DFT results

crystal  space group  system  theory  remark  result
GaAlNSb (010) surface  Cc, No. 9  7.5-Å-thick slab  HSE06  -  surface electron affinity 3.58 eV
amorphous Si oxynitride with 78% N  -  -  r2SCAN+rVV10  a learned potential made the glass; this method failed its lab check; its conductivities tend to be low  vibrational thermal conductivity at 600 K in the Allen–Feldman model 1.71 W/(m K)
Co₄Pt₅Ni₄  I4/m, No. 87  -  r2SCAN  -  density of states within about 0.4 eV of the Fermi energy 0.850 states/eV per atom; spin polarisation of the electronic states near the Fermi level -62.67 %; largest atomic spin magnetic moment 2.081 μB
Sc₆C₂AsS₃  C2/m, No. 12  -  r2SCAN  -  reflectivity for light of wavelength 450 nm 33 %; reflectivity for light of wavelength 550 nm 38 %; reflectivity for light of wavelength 633 nm 37 %; reflectivity for light of wavelength 650 nm 36 %
Ni₂RhAl₅  P2, No. 3  -  r2SCAN  -  avg. NN distance at the Rh site (12 neighbors) 2.654 Å
YScO3  Ibca  N on O's site, site 16f at 0.12 0.11 0.16  HSE06  -  ZPL energy for electron capture by the 0 charge state 3.21 eV; reorganization energy for electron capture by the q = 0 defect 1.14 eV; ⟨ħω⟩ (e⁻ capture, initial q = 0) 57 meV; lower bound on the electron–phonon coupling strength (Huang–Rhys S) for electron capture at defect charge 0 20.0; classical activation energy for non-radiative electron capture by a centre of charge 0 0.94 eV; luminescence band maximum for radiative capture of an electron by the defect with charge 0 2.07 eV
CaZn  Pnma, No. 62  -  r2SCAN  -  elastic constant C11 36.3 GPa; elastic constant C12 35.2 GPa; elastic constant C13 24.5 GPa; elastic constant C22 55.0 GPa; elastic constant C23 27.7 GPa; elastic constant C33 50.0 GPa
Ca₂Au₂ZnIn₃  Cm, No. 8  -  r2SCAN  -  EFG V_zz (Zn) 2.27 ×10²¹ V/m²; EFG asymmetry parameter η at the Zn site 0.48; magnitude of the Zn quadrupole coupling constant 6.69 MHz; position of the highest-frequency peak in the zinc NQR spectrum 1.93 MHz